Simulation summary

Task: estimate the r2SCAN+U+rVV10 result for K2MnCrCl6 [I4/m, no. 87].
Answer: volume of the unit cell 485.6 Å³ and number of formula units Z 2

Task: estimate the PBE result for β-SbO2.
Answer: volume of the unit cell 330.6 Å³ and number of atoms in the cell 24

Task: estimate the PBEsol result for Ir2Cu4Al [C2/m, no. 12].
Answer: conventional cell volume (Z = 2) 177.1 Å³

Task: estimate the MS2 result for spinel ZnCo2O4.
Answer: unit cell volume 525.3 Å³ and number of atoms in the cell 56

Task: estimate the GFN1-xTB (tight binding) result for Ga4As3Bi [P-4m2, no. 115].
Answer: conventional cell volume 216.9 Å³ and number of formula units Z 1

Task: estimate the r2SCAN0 result for Re2O7 [P2_12_12_1, no. 19].
Answer: volume of the unit cell 1052 Å³ and number of formula units Z 8

Q: What does PET-MAD-S 1.6 (machine-learned potential) give for Sr2CN2F2 [P-3m1]?
A: The unit cell volume is 118.0 Å³ and the number of atoms in the cell is 7.

Q: What does r²SCAN give for Cu2Mg2S3 [R-3m, no. 166]?
A: The unit cell volume (hexagonal axes) is 336.2 Å³, the number of formula units Z is 3 and the volume per atom is 16.01 Å³.

Task: estimate the LDA result for Al3B2As5 [Imm2, no. 44].
Answer: unit cell volume 367.0 Å³ and number of formula units Z 2

Task: estimate the r²SCAN result for Ra4TiO6 [Cmcm, no. 63].
Answer: unit cell volume (Z = 4) 840.4 Å³

Q: What does PBEsol give for wurtzite ZnTe [P63mc]?
A: The conventional cell volume is 112.0 Å³, the number of formula units Z is 2 and the volume per atom is 27.99 Å³.

Task: estimate the MS1 result for kesterite CuAgZnSnS4.
Answer: volume of the unit cell 344.9 Å³ and number of atoms in the cell 16